Within r2SCAN+D3(BJ)-ATM, triclinic C10H8Cl2AuI2N2 (P-1) (remark: doubtful: a missing or small moment may come from starting with too little spin, or none) is found to have an electronic DOS in a window of about ±0.4 eV centered on the Fermi energy of 0.110 states/eV per atom.

Within DFT-r2SCAN, tetragonal Ge2Pt7Sc (I4/mmm) is found to have an ε′(633 nm) of 6.2 and an Im(ε) at 633 nm of 30.

La6GeAs2Se3 (C2/m) was studied in r2SCAN+rVV10, where its closest La–Ge contact distance equals 3.02 angstrom, its closest La–As contact distance equals 3.03 angstrom and its closest La–Se contact distance equals 3.11 angstrom.

Within r2SCAN+rVV10 with HSE06 band edges, Y2S3(10-1) grown on KMgF3(100) is found to have a valence band step from KMgF3 to Y2S3 of 4.74 eV and a conduction band step from KMgF3 to Y2S3 of -2.72 eV.

RbEuSb (P4/nmm) was studied in r2SCAN+rVV10, where its site-projected magnetic moment of Eu equals 6.91 μB and its site-projected magnetic moment of Sb equals -0.07 μB.

When CO3Sr (strontianite, Pnma) is measured, the density is 3.7 g/cm³ (298 K). Within DFT-r2SCAN, calcite-type CO3Sr is found to have an E_above_hull of 53 meV per atom, a crystal binding energy relative to isolated atoms of 6.00 eV/atom and a density ρ of 3.40 g/cc.

Within DFT-r2SCAN, rhombohedral Ag3F7Ge (R3m) is found to have an electron band mass of 0.47 m_e.

monoclinic C20H15AuN2Sn (C2/c) was studied in r2SCAN+rVV10, where its electron effective mass m_e* at 7° from c equals 2.4 m_e, its m_e* (7° from a*) equals 9.6 m_e and its electron effective mass along [010] equals 46 m_e.

kesterite Cu2ZnGeS4 (I-4) was studied in DFT-r2SCAN, where its gravimetric heat capacity (T = 300 K) equals 0.463 kJ/(kg K).

Within DFT-r2SCAN, VW3Mo2 (Cmmm) is found to have an interband ε_2 at 3 eV of 20 and an interband ε_2 at 5 eV of 23.

When B2V (P6/mmm) is measured, the resistivity is 22.7 μΩ cm (298 K, probably sintered sample). AlB2-type B2V (P6/mmm) was studied in DFT-r2SCAN, where its room-temperature resistivity equals 8.0 μΩ cm.

AuSb2 (P-3m1) was studied in r2SCAN+rVV10, where its V_zz(Sb) equals 3.08 ×10²¹ V/m², its asymmetry parameter η of the Sb EFG tensor equals 0.00, its absolute value of the nuclear quadrupole coupling constant of antimony equals 40.5 MHz and its highest ν_NQR(Sb) equals 12.1 MHz.